DFT results

CoPtNi6Si8 (space group Pm)
functional: r²SCAN
volume of the conventional unit cell (16 atoms): 196.2 Å³

Ir8Ni (space group I4/mmm)
functional: DFT-LDA
unit cell volume (18 atoms): 241.7 Å³

Zr5Ga2C3 (space group R-3m)
functional: r²SCAN
unit cell volume (hexagonal axes): 487.2 Å³
number of atoms in the cell: 30

LaHgAl3 (space group I4mm)
functional: rev-vdW-DF2
cell volume V: 217.9 Å³
number of formula units Z: 2

ScIn2BN4 (space group C2/m)
functional: GGA-PBEsol
conventional cell volume (Z = 2): 173.2 Å³
volume per atom: 10.82 Å³

Mg4LaGa3 (space group P4/mmm)
functional: GGA-PBEsol
volume of the conventional unit cell (8 atoms): 177.0 Å³

BaSrAu2AsP (space group C222_1)
functional: PET-MAD-S 1.6 (machine-learned potential)
volume of the unit cell: 611.5 Å³
number of atoms in the cell: 24

Sr2(BH4)3F (space group Cmcm)
functional: r²SCAN
volume of the conventional unit cell: 776.9 Å³
number of formula units Z: 4

NaCuTa2O6 (space group P4_2/nmc)
functional: r²SCAN
unit cell volume: 444.8 Å³
number of atoms in the cell: 40
volume per atom: 11.12 Å³

ilmenite CdTiO3
functional: r2SCANh
cell volume (hexagonal axes): 351.6 Å³
number of formula units Z: 6

Ba2AcPt (space group Pnma)
functional: r²SCAN
conventional cell volume (Z = 4): 670.2 Å³

HfSiN2O (space group Cc)
functional: r²SCAN
unit-cell volume: 302.2 Å³
number of atoms in the cell: 20